B1 RbCl by LDA -> conventional cell volume (Z = 4) 259.9 Å³
monoclinic Sr3Ru2S7 (strontium ruthenium sulfide) in C2/m by PET-OMat-S (machine-learned potential) -> conventional cell volume (24 atoms) 526.2 Å³